DFT results

| Formula | Symmetry | System | Functional | Remark | Result |
|---|---|---|---|---|---|
| (100)-oriented Ba₃AlO surface | Pm-3m | outermost layer BaAl, subsurface Ba₂O | r2SCAN+rVV10 | - | vacuum work function 2.66 eV |
| AsP₃ | Cm | conduction-band electrons | r2SCAN + spin-orbit coupling | The undoped crystal's own electrons and holes change the coefficient by 10 μV/K or more up to 10¹⁸ per cm³ at 300 K, up to 10²⁰ at 600 K and up to 10²⁰ at 900 K, and the second set's often at heavier doping and lower temperature too. Those values hang on the gap, and on giving electrons and holes the same relaxation time. r2SCAN usually makes a gap too narrow. HSE06 gives these bands a gap of 0.55 eV | peak thermoelectric power factor per relaxation time at 300 K 21 ×10¹⁰ W/(m K² s); peak thermoelectric power factor per relaxation time at 600 K 62 ×10¹⁰ W/(m K² s); peak thermoelectric power factor per relaxation time at 900 K 110 ×10¹⁰ W/(m K² s) |
| C15H15N3S | P-1 | - | r2SCAN+rVV10 shifted to the HSE06 gap | - | refractive index n for 589 nm light polarised at 51° to the c axis 1.66; real part of the refractive index at 589 nm with the electric field 46° off the a axis 1.99; n (λ = 589 nm, E at 36° to b) 2.27 |
| VCrPt₁₄ | P4/mmm | - | r2SCAN | - | mean Bader charge on vanadium atoms 1.46 e; mean Bader charge on chromium atoms 1.22 e; mean Bader charge on platinum atoms -0.19 e |